P3121 Te(10-10) on R3m InGaZnO4(11-20) by r2SCAN+rVV10 with HSE06 band edges -> valence-band offset (Te minus InGaZnO4) 2.15 eV, conduction-band offset (Te minus InGaZnO4) -0.42 eV
P-4m2 InGaSb2(100) [zincblende (110)]/F-43m AlAs(110) stack by r2SCAN+rVV10 with HSE06 band edges -> valence-band offset (InGaSb2 minus AlAs) 0.67 eV, conduction-band offset (InGaSb2 minus AlAs) -1.19 eV
Im-3 IrP3(110)/Fm-3m Li2Se(110) stack by r2SCAN+rVV10 with HSE06 band edges -> valence-band offset (IrP3 minus Li2Se) 2.43 eV, conduction-band offset (IrP3 minus Li2Se) -0.55 eV
F-43m BN(100)/Cmcm MgTi2O5(110) stack, fit 2 by r2SCAN+rVV10 with HSE06 band edges -> valence-band offset (BN minus MgTi2O5) 2.17 eV, conduction-band offset (BN minus MgTi2O5) 3.51 eV
I-42d CdSiAs2(110) on F-43m AlAs(110) by HSE06 (remark: not checked against measurements) -> valence-band offset (CdSiAs2 minus AlAs) 0.33 eV, conduction-band offset (CdSiAs2 minus AlAs) -0.19 eV
Fm-3m PbS(110) on P-43m Cu3VS4(110) by r2SCAN+rVV10 with HSE06 band edges -> valence-band offset (PbS minus Cu3VS4) 0.350 eV, conduction-band offset (PbS minus Cu3VS4) -1.21 eV
Fm-3m ZrO2(111)/R-3m NaScO2(0001) stack by r2SCAN+rVV10 with HSE06 band edges -> valence-band offset (ZrO2 minus NaScO2) -3.88 eV, conduction-band offset (ZrO2 minus NaScO2) -4.67 eV
Ibam Ba2ZnBi2(011)/I4/mmm Ba2ZrO4(110) stack by r2SCAN+rVV10 with HSE06 band edges -> valence-band offset (Ba2ZnBi2 minus Ba2ZrO4) 3.63 eV, conduction-band offset (Ba2ZnBi2 minus Ba2ZrO4) -0.95 eV
I4mm Pb2ZrTiO6(100) [perovskite (110)]/F-43m AlP(100) stack by r2SCAN+rVV10 with HSE06 band edges -> valence-band offset (Pb2ZrTiO6 minus AlP) -1.56 eV
Fm-3m NaCl(110)/F-43m AlSb(110) stack, fit 2 by r2SCAN+rVV10 with HSE06 band edges -> valence-band offset (NaCl minus AlSb) -4.34 eV, conduction-band offset (NaCl minus AlSb) 0.788 eV
P6_3mc CdS(10-10)/P4/nbm BaAl2Te4(100) stack by r2SCAN+rVV10 with HSE06 band edges -> valence-band offset (CdS minus BaAl2Te4) -0.606 eV, conduction-band offset (CdS minus BaAl2Te4) -0.426 eV
Pm-3m KMgH3(110)/Pm-3m BaSnO3(100) stack, fit 3 by r2SCAN+rVV10 with HSE06 band edges -> valence-band offset (KMgH3 minus BaSnO3) 1.39 eV, conduction-band offset (KMgH3 minus BaSnO3) 2.42 eV
Cmcm InVO4(010) on P63/mmc WSe2(0001) by r2SCAN+rVV10 with HSE06 band edges -> valence-band offset (InVO4 minus WSe2) -4.19 eV, conduction-band offset (InVO4 minus WSe2) -0.956 eV
P6_3mc ZnO(11-20)/Fd-3m Si(100) stack by r2SCAN+rVV10 with HSE06 band edges -> valence-band offset (ZnO minus Si) -2.11 eV, conduction-band offset (ZnO minus Si) -0.71 eV [observed: the interface of ZnO with Si: valence band offset 3.37 eV (Si's edge is the higher, film, B-doped hydrogenated microcrystalline Si on Al-doped ZnO, corrected for band bending, hard X-ray photoelectron spectroscopy)]
I-42d AgInSe2(103)/I-42d AgGaTe2(103) stack, fit 3 by r2SCAN+rVV10 with HSE06 band edges (remark: not checked against measurements) -> valence-band offset (AgInSe2 minus AgGaTe2) -0.49 eV, conduction-band offset (AgInSe2 minus AgGaTe2) -0.67 eV
P-4m2 Ga2AsP(100) [zincblende (110)] on P4/nmm LaOF(100) by r2SCAN+rVV10 with HSE06 band edges -> valence-band offset (Ga2AsP minus LaOF) 2.98 eV, conduction-band offset (Ga2AsP minus LaOF) -1.65 eV
F-43m InP(100) on P63mc BeO(10-10) by r2SCAN+rVV10 with HSE06 band edges -> valence-band offset (InP minus BeO) 3.34 eV, conduction-band offset (InP minus BeO) -4.87 eV
P4_2/mnm MgF2(100)/P4/nmm LaOBr(001) stack by r2SCAN+rVV10 with HSE06 band edges -> valence-band offset (MgF2 minus LaOBr) -3.47 eV, conduction-band offset (MgF2 minus LaOBr) 1.13 eV
P4_2/nmc HfO2(100)/R-3c Fe2O3(01-12) stack by r2SCAN+rVV10 with HSE06 band edges -> valence-band offset (HfO2 minus Fe2O3) -0.75 eV, conduction-band offset (HfO2 minus Fe2O3) 2.11 eV
F-43m ZnTe(110)/I4/mmm Bi2O2Te(103) stack by r2SCAN+rVV10 with HSE06 band edges -> valence-band offset (ZnTe minus Bi2O2Te) -0.0530 eV, conduction-band offset (ZnTe minus Bi2O2Te) 1.78 eV
P21/m Bi2In4S9(001) on P21/c LaTaO4(001) by r2SCAN+rVV10 with HSE06 band edges -> valence-band offset (Bi2In4S9 minus LaTaO4) 1.65 eV
F-43m AlP(110)/Fm-3m K2PtCl6(110) stack by r2SCAN+rVV10 with HSE06 band edges -> valence-band offset (AlP minus K2PtCl6) 0.92 eV, conduction-band offset (AlP minus K2PtCl6) 0.26 eV
I4/mcm BaTe2(112)/Fm-3m SrTe(100) stack by r2SCAN+rVV10 with HSE06 band edges -> valence-band offset (BaTe2 minus SrTe) 0.92 eV, conduction-band offset (BaTe2 minus SrTe) -0.19 eV
C2/c ZnSiO3(100)/I4_1/amd NbBO4(110) stack by r2SCAN+rVV10 with HSE06 band edges -> valence-band offset (ZnSiO3 minus NbBO4) 0.00429 eV, conduction-band offset (ZnSiO3 minus NbBO4) 1.25 eV
Cmc21 Ge2ON2(110) on P-43m Cu3VSe4(110) by r2SCAN+rVV10 with HSE06 band edges -> valence-band offset (Ge2ON2 minus Cu3VSe4) -1.70 eV, conduction-band offset (Ge2ON2 minus Cu3VSe4) 1.07 eV
P-3m1 HfS2(0001)/P-1 Te3SeO8(001) stack by r2SCAN+rVV10 with HSE06 band edges -> valence-band offset (HfS2 minus Te3SeO8) -0.00942 eV, conduction-band offset (HfS2 minus Te3SeO8) -2.08 eV
Fm-3m LiI(111)/P2_1/c CaTiSiO5(100) stack by r2SCAN+rVV10 with HSE06 band edges -> valence-band offset (LiI minus CaTiSiO5) 2.58 eV, conduction-band offset (LiI minus CaTiSiO5) 2.81 eV
I-42d AgGaTe2(110) on I-42d AgAlTe2(110) by r2SCAN+rVV10 with HSE06 band edges -> valence-band offset (AgGaTe2 minus AgAlTe2) 0.281 eV, conduction-band offset (AgGaTe2 minus AgAlTe2) -0.623 eV
R-3c Al2O3(01-12)/R-3m CdCN2(01-12) stack by r2SCAN+rVV10 with HSE06 band edges -> valence-band offset (Al2O3 minus CdCN2) -1.58 eV, conduction-band offset (Al2O3 minus CdCN2) 3.02 eV
Pm-3m KTaO3(100)/I4_1/a SrZnF4(001) stack by r2SCAN+rVV10 with HSE06 band edges -> valence-band offset (KTaO3 minus SrZnF4) 3.46 eV, conduction-band offset (KTaO3 minus SrZnF4) -0.762 eV
I-42d MgGeAs2(110)/I-42d AgAlSe2(110) stack, fit 2 by r2SCAN+rVV10 with HSE06 band edges (remark: this method missed its lab check) -> valence-band offset (MgGeAs2 minus AgAlSe2) 0.76 eV, conduction-band offset (MgGeAs2 minus AgAlSe2) -0.04 eV
I-42d CdSnAs2(100) on I-42d MgGeAs2(001) by r2SCAN+rVV10 with dielectric-dependent hybrid r2SCAN band edges (remark: not checked against measurements) -> valence-band offset (CdSnAs2 minus MgGeAs2) 0.30 eV, conduction-band offset (CdSnAs2 minus MgGeAs2) -1.19 eV